Computed values

compound	space group	method	result
Ag2InF6	P42/mnm	r2SCAN	shortest In–F distance 2.05 angstrom; shortest Ag–F distance 2.20 angstrom
Ba4FeNbO8	P21/c	r2SCAN+U	shortest Fe–O distance 1.86 angstrom; shortest Nb–O distance 1.90 angstrom; shortest Ba–O distance 2.52 angstrom